Calculated properties

| formula | space group | functional | result |
|---|---|---|---|
| monoclinic CsErP2O7 | P2_1/c | r2SCAN meta-GGA | mean onsite force constant of the cesium atoms 30 N/m; mean onsite force constant of the erbium atoms 273 N/m; mean onsite force constant of the phosphorus atoms 1030 N/m; mean onsite force constant of the oxygen atoms 358 N/m |
| monoclinic GaAl2As3 | Cc | r2SCAN meta-GGA | mean onsite force constant of the gallium atoms 150 N/m; mean onsite force constant of the aluminum atoms 162 N/m; mean onsite force constant of the arsenic atoms 178 N/m |
| Nb4Ni4Si7 | I4/mmm | r2SCAN meta-GGA | mean onsite force constant of the niobium atoms 211 N/m; mean onsite force constant of the nickel atoms 179 N/m; mean onsite force constant of the silicon atoms 182 N/m |
| monoclinic BiRuO4 | Pc | r2SCAN meta-GGA | mean onsite force constant of the bismuth atoms 154 N/m; mean onsite force constant of the ruthenium atoms 489 N/m; mean onsite force constant of the oxygen atoms 172 N/m |